Simulation summary

hybrid DFT (HSE06) run on Ga6PAs5 [C2, no. 5] finished: calculated widest band gap in the vicinity of the Fermi level = 1.575 eV, calculated energy separation between the highest filled and lowest empty states = 1.575 eV